Calculated properties

Zr2NBr2 (P-3m1) (wavelength: 633, thickness: 10) was studied in r2SCAN+rVV10, where its lowest principal plasma energy equals 0.55 eV, its energy of the lowest plasmon mode equals 20.20 eV and its quasi-static Q<sub>LSPR</sub> (−ε<sub>1</sub>/ε<sub>2</sub>) at 633 nm equals 0.00. Within GGA-PBEsol, SrMg<sub>2</sub>Al<sub>2</sub> (I4/mmm) (wavelength: 300, thickness: 10) is found to have a lowest principal plasma energy of 4.97 eV, a reflectance at 300 nm of 75 %, a quasi-static Q<sub>LSPR</sub> (−ε<sub>1</sub>/ε<sub>2</sub>) at 300 nm of 1.91, a CIE L* of 85, a colour coordinate a* of -2 and a CIELAB b* of -3. Li<sub>2</sub>BaBi<sub>2</sub> (P4/nmm) (wavelength: 633, thickness: 10) was studied in r²SCAN, where its lowest principal plasma energy equals 0.82 eV, its transparency bandwidth above the lowest plasmon energy equals 0.00 eV, its reflectance at 633 nm equals 27 %, its quasi-static Q<sub>LSPR</sub> (−ε<sub>1</sub>/ε<sub>2</sub>) at 633 nm equals 0.00, its CIE L* equals 54 and its colour coordinate a* equals 8. LiC8 (R3m) was studied in r2SCAN+rVV10, where its lowest principal plasma energy equals 1.08 eV, its solar absorptance α<sub>s</sub> (flat surface) equals 44 %, its quasi-static Q<sub>LSPR</sub> (−ε<sub>1</sub>/ε<sub>2</sub>) at 633 nm equals 6.88 and its reflectance at 633 nm equals 64 %.